Compound & Space group & Theory & Real relative permittivity (n² − k²) at 633 nm & ε$_{2}$ at 633 nm \\
\hline
Ba2PdBi3 & Pmm2 & r²SCAN+rVV10 & 1.6 & 16 \\
Mg$_{24}$Er$_{5}$ & I$\bar{4}$3m, No. 217 & DFT (r2SCAN) & -19 & 17 \\
rock-salt hafnium nitride & - & DFT (r2SCAN) & -17 & 1.6 \\
RhTaP & P$\bar{6}$2m, No. 189 & DFT (r2SCAN) & 9.2 & 20 \\
ZrYAs & I4/mmm, No. 139 & DFT (r2SCAN) & 1.7 & 14 \\
Ga$_{9}$Rh$_{2}$Ca & P6/mmm, No. 191 & DFT (r2SCAN) & 1.2 & 42 \\
Zn$_{5}$AuCu$_{4}$ & P4/mmm, No. 123 & DFT (r2SCAN) & -14 & 2.4 \\
Cu$_{11}$Sb$_{3}$ & Amm2, No. 38 & DFT (r2SCAN) & -7.3 & 26 \\
Rh$_{2}$ScSi & Cmcm, No. 63 & DFT (r2SCAN) & 8.0 & 21 \\
CoThBN & P4/nmm, No. 129 & DFT (r2SCAN) & 2.9 & 13 \\
ScPtCu & Cmcm & DFT (r2SCAN) & 5.9 & 15 \\
InRuSc$_{2}$ & P4/mmm, No. 123 & DFT (r2SCAN) & 1.5 & 22 \\
Al$_{4}$Pt$_{3}$Ca$_{2}$Ge & P$\bar{4}$m2, No. 115 & DFT (r2SCAN) & -11 & 21 \\
WTi$_{2}$Ge$_{2}$ & P4/mbm, No. 127 & DFT (r2SCAN) & 2.3 & 18 \\
In$_{6}$RhSb$_{2}$ & P$\bar{6}$2m, No. 189 & r²SCAN+rVV10 & -16 & 30 \\
Sn$_{3}$AuIr$_{4}$La$_{2}$ & P$\bar{4}$m2, No. 115 & DFT (r2SCAN) & -1.7 & 17 \\
Ni$_{2}$SbSe$_{2}$ & P6$_{3}$/mmc, No. 194 & r²SCAN+rVV10 & 3.3 & 20 \\
CaMgPb & Pnma & DFT (r2SCAN) & 19 & 31 \\
AlRu$_{6}$Sc$_{5}$ & Immm, No. 71 & DFT (r2SCAN) & -1.0 & 6.5 \\
AgNiSr$_{2}$P$_{2}$ & P$\bar{6}$m2, No. 187 & DFT (r2SCAN) & 7.6 & 6.0 \\
AlRu$_{6}$Ta$_{5}$ & Immm, No. 71 & DFT (r2SCAN) & 12 & 30 \\
DyAsS & Pnma & DFT (r2SCAN) & 0.16 & 17 \\
Au$_{2}$LaSr$_{2}$ & P4/mbm, No. 127 & DFT (r2SCAN) & -6.8 & 12 \\
Bi$_{2}$AsS & R$\bar{3}$m, No. 166 & r²SCAN+rVV10 & -28 & 54 \\